DFT results

DFT (r2SCAN) run on PbGa2Sb2O7 [R32, #155] finished: energy above hull = 48 meV/atom, cohesive energy = 4.41 eV/atom, density = 5.69 g/cm³, formation energy with spin-orbit coupling = -1.588 eV/atom
DFT (r2SCAN) run on cesium diuranate [C2/m, #12] finished: highest phonon frequency = 874 cm-1, highest longitudinal phonon frequency at gamma = 874 cm-1, mean phonon frequency = 270 cm-1, Debye temperature of the mean phonon frequency = 518 K, widest phonon gap = 127 cm-1, zero point energy = 50.2 meV/atom